Ta2NbGa (P4/mmm) was studied in r²SCAN, where its formation energy equals -0.19 eV per atom.
Within HSE06, ZrRu2Si (Fm-3m) ([001] axis strained uniaxially by -2%) is found to have a calculated energy gap of 0.68 eV.
Fe3Co (P2/m) was studied in r²SCAN, where its electric field gradient Vzz at Co equals 2.20 ×10²¹ V/m², its (Vxx − Vyy)/Vzz at the Co site equals 0.10, its Co quadrupolar coupling constant CQ (absolute value) equals 22.4 MHz and its highest Co NQR frequency equals 4.79 MHz.
Within r²SCAN, Na3PaSn2S6 (C2/m) is found to have a F_vib(50 K) of 27 meV per atom, a F_vib(100 K) of 22 meV per atom, a F_vib(298 K) of -33 meV per atom, a F_vib(600 K) of -178 meV per atom and a F_vib(1000 K) of -429 meV per atom.
Within r²SCAN, Ni9IrZn2 (P4/mmm) is found to have a nickel 3d density of states at the Fermi energy per eV per nickel atom of 0.79, an iridium 5d density of states at the Fermi energy per eV per iridium atom of 0.95 and a zinc 3d density of states at the Fermi energy per eV per zinc atom of 0.015.
Within r²SCAN, Ta2Ge (I4/mcm) is found to have a K0 of 215 GPa.
Within r²SCAN, A-site-ordered perovskite calcium copper titanium oxide is found to have a mean Bader effective charge QB of Ca of 1.60 e, a mean Bader effective charge QB of Cu of 1.21 e, a mean Bader effective charge QB of Ti of 2.35 e and a mean Bader effective charge QB of O of -1.22 e.
Within r²SCAN, the (011) surface of V6ZnAl5 (Immm) (ending in Zn over V) is found to have a work function Φ of 4.15 eV.
dimagnesium silicate (Mg2SiO4) (P-3m1) (under biaxial strain of +2% in the (0001) plane) was studied in HSE06, where its calculated minimum direct band gap equals 6.453 eV. In experiments on unstrained Mg2SiO4 (forsterite, Pnma), the band gap is 8.4 eV (single crystal).
Ba2SrRuSe6 (R-3) was studied in PBEsol, where its density of states within about 0.2 eV of the Fermi energy equals 0.849 states/eV per atom, its spin polarization around the Fermi energy equals 13.03 %, its second-order elastic constant C11 equals 70.64 GPa, its second-order elastic constant C12 equals 53.70 GPa, its second-order elastic constant C13 equals 25.73 GPa and its second-order elastic constant C33 equals 49.68 GPa.
Within r2SCAN+U, Sc2CrF8 (C2/m) is found to have a net magnetic moment μ of 0.36 μB per atom.
Cu2Zn3 (Imma) was studied in r²SCAN, where its reflectivity for light of wavelength 450 nm equals 62 %, its reflectivity for light of wavelength 550 nm equals 78 %, its reflectivity for light of wavelength 633 nm equals 84 % and its reflectivity for light of wavelength 650 nm equals 84 %.